[RPA@r2SCAN] AlMo in R-3m: structural energy difference relative to the C2/m form = 129.4 meV atom⁻¹
[r2SCAN] U4Ir7Be6 in Im-3m: bulk elastic modulus = 155 GPa